First-principles data

| Formula | Space group | Functional | Result |
|---|---|---|---|
| CaCo4Sn6 | I-42m | DFT (r2SCAN) | interband ε2 (0.5 eV) 24; interband ε2 (0.75 eV) 6.9; interband ε2 (1 eV) 10; interband ε2 (1.25 eV) 17; interband ε2 (1.5 eV) 19; interband ε2 (2 eV) 23 |
| AlTi₄N₃ | P6₃/mmc | HSE06 with spin–orbit coupling | undoped Seebeck coefficient (600 K) -15 μV/K; undoped Seebeck coefficient (900 K) -33 μV/K |